DFT results

Within PBEsol, HfO2 in Pbca is found to have a cell volume V (Z = 8) of 311.2 Å³.
Within r2SCAN, orthorhombic Y<sub>5</sub>B in Pmc2<sub>1</sub> is found to have a unit cell volume (Z = 8) of 1380 Å³ and a volume per atom of 28.76 Å³.
Within PET-OMat-S (machine-learned potential), Ni3CuAl3 in R3m is found to have a unit cell volume (hexagonal axes, 21 atoms) of 268.1 Å³.
Within revTPSS, cubic calcium hexaboride (CaB<sub>6</sub>) in Pm-3m is found to have a unit cell volume (Z = 1) of 70.49 Å³.
Within PBEsol, tetragonal CdTiCo<sub>6</sub>C<sub>2</sub> in P4/mmm is found to have a unit cell volume of 105.1 Å³, a number of atoms in the cell of 10 and a volume per atom of 10.51 Å³.
Within r2SCAN, orthorhombic FeNiP in Pnma is found to have a conventional cell volume (Z = 4) of 133.3 Å³.
Within PBEsol, cubic germanium nitride (Ge<sub>3</sub>N<sub>4</sub>) in I-43d is found to have a cell volume of 316.1 Å³ and a number of formula units Z of 4.
Within MACE-MPA-0 (machine-learned potential), tetragonal NaLaHf<sub>2</sub>O<sub>6</sub> in P4/mmm is found to have a cell volume V of 138.4 Å³ and a number of atoms in the cell of 10.
Within r2SCAN, BaSrHf₂O₆ in No. 123 is found to have a cell volume V of 142.7 Å³ and a number of formula units Z of 1.
cubic NaAu<sub>3</sub> in Fm-3m was studied in r2SCAN, where its conventional cell volume (16 atoms) equals 291.5 Å³ and its volume per atom equals 18.22 Å³.
cubic bismuth trifluoride (BiF<sub>3</sub>) in Fm-3m was studied in PBEsol, where its volume of the unit cell equals 184.9 Å³, its number of atoms in the cell equals 16 and its volume per atom equals 11.55 Å³.
Within r2SCAN, tetragonal La<sub>8</sub>Ge<sub>5</sub>As in I-4 is found to have a unit cell volume of 820.4 Å³ and a number of atoms in the cell of 28.